DFT results

We ran Boltzmann equation in PET-MAD, on a structure that the potential relaxed and DFT didn't on AgSrLaBr6 [P-6, #174] (temperature: 300) and found that its MLIP-BTE average phonon linewidth normalized by frequency at 300 K is 8.0 %.